DFT-PBEsol gives hexagonal osmium monoboride [P-6m2, #187] a formation energy of -0.26 eV atom⁻¹.

r2SCAN+D4 gives 2H-tungsten telluride a formation energy of -0.09 eV atom⁻¹. As measured, WTe2 (Pmn21) has a formation enthalpy of -38 kJ/mol (single crystal, 298.15 K, fluorine combustion calorimetry).

DFT-r2SCAN predicts that cubic GaH6K2Na [Fm-3m, #225] has a formation energy of -0.22 eV atom⁻¹.

DFT-r2SCAN gives tetragonal B4Be4LaTh [P4/mmm, #123] a formation energy of -0.14 eV atom⁻¹.

SevenNet-l3i5 (machine-learned potential) gives hexagonal AuGeSc [P63mc, #186] a formation energy of -0.73 eV atom⁻¹.

DFT-r2SCAN predicts that wurtzite CdO [P63mc] has a formation energy of -1.18 eV atom⁻¹. Experiment gives CdO (NaCl structure, Fm-3m) a formation enthalpy of -61 kcal/mol, or -1.32 eV/atom.

DFT-r2SCAN predicts that hexagonal KSi2 [P63/mmc, #194] has a formation energy of -0.01 eV atom⁻¹.

DFT-r2SCAN predicts that orthorhombic Cd4KTl [Cmcm, #63] (nonmagnetic calculation) has a formation energy of -0.08 eV atom⁻¹.